Computed values

At the r2SCAN level, SrPd₂As₂ (P4/nmm) shows a volume of the unit cell (Z = 2) of 199.9 Å³.
At the r2SCAN level, Be₂SnPbP₄ (I4̄) shows a volume of the unit cell of 325.8 Å³, a number of formula units Z of 2 and a volume per atom of 20.37 Å³.
According to r²SCAN+D3(BJ), HfZrTaTe₆ (R3) has a volume of the unit cell (hexagonal axes, Z = 3) of 789.0 Å³.
According to PET-MAD-S 1.6 (machine-learned potential), GaAlP₂ (P3m1) has a volume of the unit cell (4 atoms) of 81.73 Å³.
According to MACE-MPA-0 (machine-learned potential), Hf₄AuAgAl₆ (C2/m) has a volume of the unit cell (24 atoms) of 422.8 Å³.
At the PET-OMat-S (machine-learned potential) level, MgZn₂Te₃ (C222₁) shows a volume of the unit cell of 748.6 Å³ and a number of atoms in the cell of 24.
According to LAK, cesium silicofluoride (Cs₂SiF₆) (Fm3̄m) has a volume of the unit cell of 683.5 Å³, a number of formula units Z of 4 and a volume per atom of 18.99 Å³.
According to r²SCAN+SOC, Sr2IrZnC (P4/mmm) has a volume of the unit cell of 115.8 Å³ and a number of atoms in the cell of 5.